Calculated properties

| formula | space group | system | method | remark | result |
|---|---|---|---|---|---|
| Mo(110)/LiNbO₃(112̄0) (lithium niobate structure) interface | - | - | r2SCAN+rVV10 | - | interface spacing 1.42 Å |
| InTa5S8 | C2/m | - | r²SCAN | - | DOS at the Fermi level 0.43 per eV per atom |
| Sr₃Sb/amorphous HfO₂ gate stack | - | - | r²SCAN | a learned potential made the glass; this method failed a lab check: effective work function on HfO₂ | metal gate effective work function 3.163 eV |
| cubic GdKCs₂H₆ | No. 225 | - | r2SCAN+U, at the ground state's structure | - | predicted Ce³⁺ 5d level position below the host CBM 0.57 eV |
| monoclinic ordered CdGeAs₀.₅P₁.₅ | No. 5 | - | r²SCAN | - | maximum Pockels coefficient r_max 5.02 pm/V; largest product of the cubed refractive index and the Pockels coefficient 198 pm/V; highest n³r normalized by the relative permittivity in the field direction 14.1 pm/V |
| orthorhombic YAsS₃ | No. 40 | at 300 K | r2SCAN+rVV10 | - | lattice thermal conductivity (κ_l) along [100] 1.4 W/(m K); lattice thermal conductivity along [010] 1.4 W/(m K); lattice thermal conductivity κ_l in the c direction 0.97 W/(m K) |
| tetragonal AlY₈ | No. 139 | - | r²SCAN | - | compression modulus 40 GPa |
| hexagonal LiKS | No. 194 | - | r²SCAN | - | electric field gradient (EFG) V_zz at potassium nuclei -1.77 ×10²¹ V/m²; EFG asymmetry parameter η at the K site 0.00; size of the K NMR quadrupolar coupling C_Q 2.57 MHz; highest nuclear quadrupole resonance frequency of potassium 1.29 MHz; electric field gradient (EFG) V_zz at lithium nuclei 0.38 ×10²¹ V/m²; EFG asymmetry parameter η at the Li site 0.00 |
| monoclinic PuNiMgO₆ | No. 15 | - | r2SCAN+U | - | E_f -2.10 eV per atom |
| trigonal Ni₂Fe₇ | No. 164 | - | EAM (force field) | - | modulus of rigidity (Hill average) 52.47 GPa; isotropic Young's modulus in the Voigt–Reuss–Hill (VRH) scheme 144.7 GPa; c11 340.7 GPa; c12 148.2 GPa; c13 101.0 GPa; c33 416.3 GPa |
| HgInF5 | Cmcm | - | DFT-LDA | - | average electron effective mass 0.37 m0 |
| tetragonal Nb₂S | No. 129 | +3% uniaxial strain along [110], other dimensions held | rVV10 | - | density of states within about 0.2 eV of the Fermi energy 0.675 states/eV per atom; elastic strain energy 12.47 meV per atom; uniaxial normal stress (compression negative) 7.298 GPa |
| orthorhombic Ca₅GeP₂ | No. 62 | - | r²SCAN | - | volume 27.3 Å^3/atom |
| orthorhombic BiCu₂Rb₄As | No. 38 | - | r2SCAN+rVV10 | - | E_hull 35 meV per atom; cohesive energy of the solid 2.50 eV per atom; ρ 4.66 g cm⁻³; formation energy E_f calculated with spin–orbit coupling (SOC) -0.344 eV per atom |
| orthorhombic ordered GaSe₀.₂S₀.₈ | No. 71 | - | r2SCAN+SOC | - | density of states within about 0.2 eV of the Fermi energy 0.393 states/eV per atom |
| Eu5Pd2 | C2/c | - | r²SCAN | - | total magnetic moment per atom 5.24 Bohr magnetons per atom |